Crystal & Symmetry & System & Theory & Mean width of the phonons, as a share of their frequency, at 300 K by the Boltzmann equation in r2SCAN+U [%] & Share of the lattice thermal conductivity that is tunnelling between modes at 300 K by the Boltzmann equation in r2SCAN+U [%] \\
\hline
Rb2NaCuF6 & Fm-3m & temperature: 300 & Boltzmann equation in r²SCAN+U & 4.98 & 7.53 \\